First-principles data

r2SCAN+SOC predicts that electrons in the conduction band of triclinic tellurium dioxide (P-1, triclinic) has a Seebeck coefficient at 600 K (doping 1e+18 per cm³) of -670 μV/K, a Seebeck coefficient at 600 K (doping 1e+19 per cm³) of -473 μV/K, a Seebeck coefficient at 600 K (doping 1e+20 per cm³) of -282 μV/K and a Seebeck coefficient at 600 K (doping 1e+21 per cm³) of -120 μV/K.

r2SCAN+SOC gives electrons in the conduction band of tetragonal samarium arsenate (I41/amd, tetragonal) a Seebeck coefficient at 600 K (doping 1e+18 per cm³) of -487 μV/K, a Seebeck coefficient at 600 K (doping 1e+19 per cm³) of -292 μV/K and a Seebeck coefficient at 600 K (doping 1e+20 per cm³) of -120 μV/K.

r2SCAN+SOC predicts that p-type carriers in alpha-germanium (remark: The undoped crystal's own electrons and holes change the coefficient by 10 μV/K or more up to 10¹⁹ per cm³ at 600 K and up to 10¹⁹ at 900 K, and the second set's often at heavier doping and lower temperature too. Those values, of which some even have their sign reversed, hang on the gap, and on giving electrons and holes the same relaxation time. r2SCAN usually makes a gap too narrow. HSE06 gives these bands a gap of 0.69 eV) has a Seebeck coefficient at 600 K (doping 1e+18 per cm³) of 3 μV/K, a Seebeck coefficient at 600 K (doping 1e+19 per cm³) of 290 μV/K, a Seebeck coefficient at 600 K (doping 1e+20 per cm³) of 151 μV/K and a Seebeck coefficient at 600 K (doping 1e+21 per cm³) of 53 μV/K.

HSE06+SOC predicts that holes in Sc2SeS2 (Immm) has a Seebeck coefficient at 600 K (doping 1e+18 per cm³) of 579 μV/K, a Seebeck coefficient at 600 K (doping 1e+19 per cm³) of 386 μV/K, a Seebeck coefficient at 600 K (doping 1e+20 per cm³) of 223 μV/K and a Seebeck coefficient at 600 K (doping 1e+21 per cm³) of 101 μV/K.

r2SCAN+SOC gives electrons in Ba2Ta2O7 (Imma) a Seebeck coefficient at 600 K (doping 1e+18 per cm³) of -563 μV/K, a Seebeck coefficient at 600 K (doping 1e+19 per cm³) of -367 μV/K, a Seebeck coefficient at 600 K (doping 1e+20 per cm³) of -190 μV/K and a Seebeck coefficient at 600 K (doping 1e+21 per cm³) of -76 μV/K.

HSE06+SOC predicts that electrons in the conduction band of orthorhombic CaMg2WN4 (Pmn21, orthorhombic) has a Seebeck coefficient at 600 K (doping 1e+18 per cm³) of -614 μV/K, a Seebeck coefficient at 600 K (doping 1e+19 per cm³) of -416 μV/K, a Seebeck coefficient at 600 K (doping 1e+20 per cm³) of -225 μV/K and a Seebeck coefficient at 600 K (doping 1e+21 per cm³) of -107 μV/K.

HSE06+SOC gives holes in BaCaZnP2 (Cmc21) a Seebeck coefficient at 600 K (doping 1e+18 per cm³) of 599 μV/K, a Seebeck coefficient at 600 K (doping 1e+19 per cm³) of 402 μV/K, a Seebeck coefficient at 600 K (doping 1e+20 per cm³) of 216 μV/K and a Seebeck coefficient at 600 K (doping 1e+21 per cm³) of 71 μV/K.

HSE06+SOC predicts that p-type carriers in stannite Ag2CdSnSe4 has a Seebeck coefficient at 600 K (doping 1e+18 per cm³) of 598 μV/K, a Seebeck coefficient at 600 K (doping 1e+19 per cm³) of 407 μV/K, a Seebeck coefficient at 600 K (doping 1e+20 per cm³) of 231 μV/K and a Seebeck coefficient at 600 K (doping 1e+21 per cm³) of 106 μV/K.

HSE06+SOC gives holes in MoNiP2 (P63/mmc) a Seebeck coefficient at 600 K (doping 1e+18 per cm³) of -1 μV/K, a Seebeck coefficient at 600 K (doping 1e+19 per cm³) of -1 μV/K, a Seebeck coefficient at 600 K (doping 1e+20 per cm³) of -1 μV/K and a Seebeck coefficient at 600 K (doping 1e+21 per cm³) of 2 μV/K.

HSE06+SOC predicts that electrons in the conduction band of tugtupite (Na4BeAlSi4O12Cl) has a Seebeck coefficient at 600 K (doping 1e+18 per cm³) of -496 μV/K, a Seebeck coefficient at 600 K (doping 1e+19 per cm³) of -301 μV/K and a Seebeck coefficient at 600 K (doping 1e+20 per cm³) of -126 μV/K.

HSE06+SOC predicts that holes in Li2Pd (P6/mmm) has a Seebeck coefficient at 600 K (doping 1e+18 per cm³) of -6 μV/K, a Seebeck coefficient at 600 K (doping 1e+19 per cm³) of -6 μV/K, a Seebeck coefficient at 600 K (doping 1e+20 per cm³) of -6 μV/K and a Seebeck coefficient at 600 K (doping 1e+21 per cm³) of -6 μV/K.

r2SCAN+SOC gives electrons in the conduction band of trigonal thallium pyrovanadate (P-3m1, trigonal) a Seebeck coefficient at 600 K (doping 1e+18 per cm³) of -632 μV/K, a Seebeck coefficient at 600 K (doping 1e+19 per cm³) of -434 μV/K, a Seebeck coefficient at 600 K (doping 1e+20 per cm³) of -239 μV/K and a Seebeck coefficient at 600 K (doping 1e+21 per cm³) of -83 μV/K.

r2SCAN+SOC gives p-type carriers in monoclinic SnTeSe4 (C2/m, monoclinic) (remark: The undoped crystal's own electrons and holes change the coefficient by 10 μV/K or more up to 10¹⁸ per cm³ at 300 K, up to 10¹⁹ at 600 K and up to 10²⁰ at 900 K, and the second set's often at heavier doping and lower temperature too. Those values, of which some even have their sign reversed, hang on the gap, and on giving electrons and holes the same relaxation time. r2SCAN usually makes a gap too narrow. HSE06 gives these bands a gap of 0.47 eV) a Seebeck coefficient at 600 K (doping 1e+18 per cm³) of -19 μV/K, a Seebeck coefficient at 600 K (doping 1e+19 per cm³) of 158 μV/K, a Seebeck coefficient at 600 K (doping 1e+20 per cm³) of 238 μV/K and a Seebeck coefficient at 600 K (doping 1e+21 per cm³) of 96 μV/K.

HSE06+SOC gives p-type carriers in triclinic Sn2GeF6 (P-1, triclinic) a Seebeck coefficient at 600 K (doping 1e+18 per cm³) of 702 μV/K, a Seebeck coefficient at 600 K (doping 1e+19 per cm³) of 503 μV/K, a Seebeck coefficient at 600 K (doping 1e+20 per cm³) of 306 μV/K and a Seebeck coefficient at 600 K (doping 1e+21 per cm³) of 114 μV/K.

HSE06+SOC gives electrons in Pb3SnTe4 (P4/mmm) a Seebeck coefficient at 600 K (doping 1e+18 per cm³) of -51 μV/K, a Seebeck coefficient at 600 K (doping 1e+19 per cm³) of -132 μV/K and a Seebeck coefficient at 600 K (doping 1e+20 per cm³) of -95 μV/K.

r2SCAN+SOC gives electrons in LaGaF6 (Fm-3m) (remark: The electrons are so heavy that they may hop rather than move in bands, which the calculation assumes) a Seebeck coefficient at 600 K (doping 1e+18 per cm³) of -877 μV/K, a Seebeck coefficient at 600 K (doping 1e+19 per cm³) of -679 μV/K, a Seebeck coefficient at 600 K (doping 1e+20 per cm³) of -481 μV/K and a Seebeck coefficient at 600 K (doping 1e+21 per cm³) of -284 μV/K.

HSE06+SOC predicts that electrons in the conduction band of hexagonal YNb3S6 (P63/mcm, hexagonal) has a Seebeck coefficient at 600 K (doping 1e+18 per cm³) of -581 μV/K, a Seebeck coefficient at 600 K (doping 1e+19 per cm³) of -383 μV/K and a Seebeck coefficient at 600 K (doping 1e+20 per cm³) of -194 μV/K.

r2SCAN+SOC gives electrons in the conduction band of tetragonal Ba2AgSbO6 (I4/m, tetragonal) (remark: The undoped crystal's own electrons and holes change the coefficient by 10 μV/K or more up to 10¹⁸ per cm³ at 600 K and up to 10¹⁹ at 900 K, and the second set's often at heavier doping and lower temperature too. Those values hang on the gap, and on giving electrons and holes the same relaxation time. r2SCAN usually makes a gap too narrow. HSE06 gives these bands a gap of 1.86 eV) a Seebeck coefficient at 600 K (doping 1e+18 per cm³) of -789 μV/K, a Seebeck coefficient at 600 K (doping 1e+19 per cm³) of -623 μV/K, a Seebeck coefficient at 600 K (doping 1e+20 per cm³) of -425 μV/K and a Seebeck coefficient at 600 K (doping 1e+21 per cm³) of -224 μV/K.

r2SCAN+SOC gives holes in beta-Y2Si2O7 (C2/m) a Seebeck coefficient at 600 K (doping 1e+18 per cm³) of 795 μV/K, a Seebeck coefficient at 600 K (doping 1e+19 per cm³) of 597 μV/K, a Seebeck coefficient at 600 K (doping 1e+20 per cm³) of 400 μV/K and a Seebeck coefficient at 600 K (doping 1e+21 per cm³) of 211 μV/K.

HSE06+SOC predicts that electrons in the conduction band of monoclinic LaV3O9 (P21/m, monoclinic) has a Seebeck coefficient at 600 K (doping 1e+18 per cm³) of -778 μV/K, a Seebeck coefficient at 600 K (doping 1e+19 per cm³) of -580 μV/K, a Seebeck coefficient at 600 K (doping 1e+20 per cm³) of -382 μV/K and a Seebeck coefficient at 600 K (doping 1e+21 per cm³) of -185 μV/K.

HSE06+SOC gives electrons in Ag2ZnGeTe4 (I-4) a Seebeck coefficient at 600 K (doping 1e+18 per cm³) of -491 μV/K, a Seebeck coefficient at 600 K (doping 1e+19 per cm³) of -302 μV/K, a Seebeck coefficient at 600 K (doping 1e+20 per cm³) of -142 μV/K and a Seebeck coefficient at 600 K (doping 1e+21 per cm³) of -54 μV/K.

HSE06+SOC predicts that electrons in the conduction band of monoclinic Ag2SiSe3 (P21/c, monoclinic) has a Seebeck coefficient at 600 K (doping 1e+18 per cm³) of -366 μV/K, a Seebeck coefficient at 600 K (doping 1e+19 per cm³) of -180 μV/K and a Seebeck coefficient at 600 K (doping 1e+20 per cm³) of -60 μV/K.

r2SCAN+SOC predicts that electrons in Ba2SrBi2 (Cmc21) (remark: The undoped crystal's own electrons and holes change the coefficient by 10 μV/K or more up to 10¹⁸ per cm³ at 900 K, and the second set's often at heavier doping and lower temperature too. Those values hang on the gap, and on giving electrons and holes the same relaxation time. r2SCAN usually makes a gap too narrow. HSE06 gives these bands a gap of 0.88 eV) has a Seebeck coefficient at 600 K (doping 1e+18 per cm³) of -473 μV/K, a Seebeck coefficient at 600 K (doping 1e+19 per cm³) of -280 μV/K, a Seebeck coefficient at 600 K (doping 1e+20 per cm³) of -118 μV/K and a Seebeck coefficient at 600 K (doping 1e+21 per cm³) of -55 μV/K.

HSE06+SOC predicts that electrons in Hg2ZnTe3 (Cc) has a Seebeck coefficient at 600 K (doping 1e+18 per cm³) of -194 μV/K and a Seebeck coefficient at 600 K (doping 1e+19 per cm³) of -77 μV/K.